crystal  space group  method  result
tetragonal HfZrNbN3  I4mm  MACE-MPA-0 (machine-learned potential)  unit-cell volume 140.5 Å³; number of formula units Z 2
BaAc2GeSe2  Pmmn  r²SCAN+rVV10  volume of the unit cell 410.4 Å³; number of formula units Z 2
BeCu3O4  P-43m  DFT (PBEsol)  unit cell volume (8 atoms) 78.18 Å³
SrSc2SiO6  C2/c  DFT (r2SCAN)  cell volume 1031 Å³; number of formula units Z 8
orthorhombic GeSi3O8  Immm  DFT (PBE)  unit cell volume 203.0 Å³; number of formula units Z 2
orthorhombic ordered Ta0.25Nb0.75O2  Cmmm  PET-OMat-S (machine-learned potential)  volume of the conventional unit cell (24 atoms) 293.6 Å³
Ti5In2Bi  Fmmm  DFT (r2SCAN)  volume of the unit cell 600.4 Å³; number of atoms in the cell 32; volume per atom 18.76 Å³
YBi3C6N12  R3  DFT (r2SCAN)  unit cell volume (hexagonal axes) 1153 Å³; number of formula units Z 3; volume per atom 17.47 Å³
rock-salt KI  -  r²SCAN+rVV10  conventional cell volume 345.0 Å³; number of atoms in the cell 8; volume per atom 43.13 Å³
Rb2PdCl4  I4/mmm  r²SCAN+rVV10  conventional cell volume (Z = 2) 389.1 Å³
La5IrGa2  Pbam  DFT (r2SCAN)  unit cell volume 477.2 Å³; number of atoms in the cell 16
hexagonal K2SeO  P-6m2  SevenNet-0 (machine-learned potential)  unit cell volume (Z = 2) 225.0 Å³; volume per atom 28.12 Å³